[PBEsol+DMFT] Hf2Mo (Cmcm), on the lattice of Ta2Mo: Sommerfeld parameter γ = 9.180 mJ/(mol K²)
[r2SCAN meta-GGA] ZrCrSi (No. 62): energy above hull (E_hull) = 25 meV per atom, cohesive energy per atom = 5.25 eV atom⁻¹, density of states at the Fermi level = 0.58 per eV per atom, band-structure Sommerfeld coefficient γ_band = 4.08 mJ/(mol K²), D_calc = 5.77 g cm⁻³
[r²SCAN+rVV10] In₂SbTe (No. 123): energy above hull (E_hull) = 67 meV per atom, cohesive energy per atom = 2.90 eV atom⁻¹, density of states at the Fermi level = 0.30 per eV per atom, band-structure Sommerfeld coefficient γ_band = 2.84 mJ/(mol K²), D_calc = 6.98 g cm⁻³, formation energy with SOC = -0.251 eV atom⁻¹
[PET-OMAD-S (machine-learned potential)] MgGa3 (Pm-3m): lowest optical-branch frequency at the BZ center (negative for an imaginary mode) = 89.84 1/cm, linear CTE α_avg (300 K) = 19.09 ppm/K, mode-averaged Grüneisen parameter at T = 300 K = 1.358, Cp (300 K) = 98.92 J/(mol K), standard entropy at 298.15 K = 171.36 J/(mol K)
[r2SCAN meta-GGA] YSc2Zn2 (P4/mbm): energy above hull (E_hull) = 91 meV per atom, cohesive energy per atom = 3.27 eV atom⁻¹, density of states at the Fermi level = 0.65 per eV per atom, band-structure Sommerfeld coefficient γ_band = 7.70 mJ/(mol K²), D_calc = 4.73 g cm⁻³
[r2SCAN meta-GGA] V2AuSn (I4/mmm): energy above hull (E_hull) = 0.0 meV per atom, cohesive energy per atom = 4.19 eV atom⁻¹, density of states at the Fermi level = 0.43 per eV per atom, band-structure Sommerfeld coefficient γ_band = 4.00 mJ/(mol K²), D_calc = 10.27 g cm⁻³, formation energy with SOC = -0.200 eV atom⁻¹
[r²SCAN+U+rVV10] K₂AgMnBr₆ (No. 12): energy above hull (E_hull) = 25 meV per atom, density of states at the Fermi level = 0.12 per eV per atom, band-structure Sommerfeld coefficient γ_band = 2.9 mJ/(mol K²), D_calc = 4.12 g cm⁻³
[r2SCAN meta-GGA] BiAlCrO6 (P42nm): constant-volume heat capacity at 50 K = 15.3 J/(mol K), constant-volume heat capacity at 100 K = 52.2 J/(mol K), constant-volume heat capacity at 200 K = 122.4 J/(mol K), constant-volume heat capacity at 298 K = 163.8 J/(mol K), constant-volume heat capacity at 600 K = 205.2 J/(mol K), constant-volume heat capacity at 1000 K = 216.9 J/(mol K)
[r²SCAN+U] Cr₂AsO₆ (No. 136): energy above hull (E_hull) = 8 meV per atom, density of states at the Fermi level = 0.22 per eV per atom, band-structure Sommerfeld coefficient γ_band = 4.68 mJ/(mol K²), D_calc = 5.36 g cm⁻³
[r²SCAN, harmonic] SrO₂ (strontium dioxide) (No. 139): ω_upper/ω_lower of the lowest phonon gap (r2SCAN, 1 if none) = 2.31, r2SCAN zero-point vibrational energy = 48.5 meV per atom, harmonic vibrational entropy at 298 K from r2SCAN = 86.4 J/(mol K) [expt.: standard entropy = 13 cal/(mol K) (single crystal, 298 K)]
[r2SCAN meta-GGA] HfFe₃Co₈Ga₄ (No. 166): energy above hull (E_hull) = 34 meV per atom, cohesive energy per atom = 4.62 eV atom⁻¹, density of states at the Fermi level = 0.41 per eV per atom, band-structure Sommerfeld coefficient γ_band = 15.4 mJ/(mol K²), D_calc = 9.53 g cm⁻³, formation energy with SOC = -0.271 eV atom⁻¹
[r²SCAN+rVV10] monoclinic caesium tin chloride (CsSnCl3): vibrational entropy at 50 K = 51.5 J/(mol K), vibrational entropy at 100 K = 109.0 J/(mol K), vibrational entropy at 200 K = 184.5 J/(mol K), vibrational entropy at 298 K = 231.5 J/(mol K), vibrational entropy at 600 K = 317.5 J/(mol K), vibrational entropy at 1000 K = 381.0 J/(mol K)
[r2SCAN meta-GGA] TaRh3Zn2 (P4/mmm): energy above hull (E_hull) = 77 meV per atom, cohesive energy per atom = 5.10 eV atom⁻¹, density of states at the Fermi level = 0.29 per eV per atom, band-structure Sommerfeld coefficient γ_band = 4.08 mJ/(mol K²), D_calc = 11.99 g cm⁻³, formation energy with SOC = -0.567 eV atom⁻¹
[a learned potential, harmonic, on a structure that the potential relaxed and DFT didn't] SrAlNbO₅ (No. 15): ω_upper/ω_lower of the lowest phonon gap (MLIP, 1 if none) = 1.08, zero-point energy from a machine-learned potential = 72.9 meV per atom, vibrational entropy at 298 K from a machine-learning potential = 147.2 J/(mol K)
[PET-OMAD-S (machine-learned potential)] YAu₂ (No. 139): lowest optical-branch frequency at the BZ center (negative for an imaginary mode) = 80.98 1/cm, linear CTE α_avg (300 K) = 14.24 ppm/K, linear thermal expansion coefficient perpendicular to the c axis at 300 K = 15.19 ppm/K, c-axis coefficient of thermal expansion (CTE) at 300 K = 12.35 ppm/K, mode-averaged Grüneisen parameter at T = 300 K = 2.253, Cp (300 K) = 75.18 J/(mol K)
[r2SCAN meta-GGA] ZrVNi (No. 74): energy above hull (E_hull) = 99 meV per atom, cohesive energy per atom = 5.21 eV atom⁻¹, density of states at the Fermi level = 1.21 per eV per atom, band-structure Sommerfeld coefficient γ_band = 8.58 mJ/(mol K²), D_calc = 7.28 g cm⁻³
[r2SCAN meta-GGA] Y₆GaSe₃S₂ (No. 12): energy above hull (E_hull) = 1 meV per atom, cohesive energy per atom = 5.36 eV atom⁻¹, density of states at the Fermi level = 0.35 per eV per atom, band-structure Sommerfeld coefficient γ_band = 10.0 mJ/(mol K²), D_calc = 5.33 g cm⁻³
[r2SCAN meta-GGA] Zr₂Fe₃Si (No. 194): energy above hull (E_hull) = 0.0 meV per atom, cohesive energy per atom = 5.46 eV atom⁻¹, density of states at the Fermi level = 0.43 per eV per atom, band-structure Sommerfeld coefficient γ_band = 6.12 mJ/(mol K²), D_calc = 7.15 g cm⁻³
[r2SCAN meta-GGA] amorphous Mo60Si40 (remark: a learned potential made the glass): density of states at the Fermi level = 0.60 per eV per atom, bare linear-in-T coefficient of the electronic specific heat = 1.7 ×10⁻⁴ k_B/K per atom
[r2SCAN meta-GGA] Ni₅CuGe₃ (No. 193): energy above hull (E_hull) = 42 meV per atom, cohesive energy per atom = 4.51 eV atom⁻¹, density of states at the Fermi level = 0.44 per eV per atom, band-structure Sommerfeld coefficient γ_band = 9.27 mJ/(mol K²), D_calc = 9.08 g cm⁻³
[PBEsol+DMFT] BaSrFe2Co2P4 (C222), 2 + 2 superlattice: Sommerfeld parameter γ = 13.95 mJ/(mol K²)
[r²SCAN+rVV10] beta-diantimony tritelluride (Sb2Te3): energy above hull (E_hull) = 78 meV per atom, cohesive energy per atom = 2.67 eV atom⁻¹, density of states at the Fermi level = 0.28 per eV per atom, band-structure Sommerfeld coefficient γ_band = 3.25 mJ/(mol K²), D_calc = 6.55 g cm⁻³, formation energy with SOC = -0.046 eV atom⁻¹ [expt.: Sb2Te3 (R-3m): cohesive energy = 2.53 eV per atom (heats of formation); Sb2Te3 (rhombohedral, R-3m): formation enthalpy = -56.5 kJ/mol, or -0.117 eV/atom (298 K); Sb2Te3 (trigonal, R-3m): density = 6.47 g/cm³]
[PBEsol+DMFT] Ta₂CoAl₃ (No. 166): Sommerfeld parameter γ = 13.926 mJ/(mol K²)
[r2SCAN meta-GGA] Zr₃Ni₄Al₂ (No. 12): energy above hull (E_hull) = 88 meV per atom, cohesive energy per atom = 5.29 eV atom⁻¹, density of states at the Fermi level = 0.72 per eV per atom, band-structure Sommerfeld coefficient γ_band = 15.39 mJ/(mol K²), D_calc = 6.65 g cm⁻³